First-principles data

formula  space group  theory  Re ε_r at 633 nm wavelength  imaginary dielectric function ε_2(633 nm)
Ge1 Mg4 Rh5  P4/mmm, no. 123  DFT-r2SCAN  -4.7  15
Mg2Pd2CuZn5  P4/mbm  DFT-r2SCAN  -22  13
LaIr4Si2  P42/mnm  DFT-r2SCAN  11  23
L12 FePt₃  -  DFT-r2SCAN  -19  42